First-principles data

Crystal; Space group; Functional; Remark; Calculated direct band gap [eV]
Cu1 Pr1 S2; No. 14; HSE06 hybrid DFT; 4f levels left out; 2.05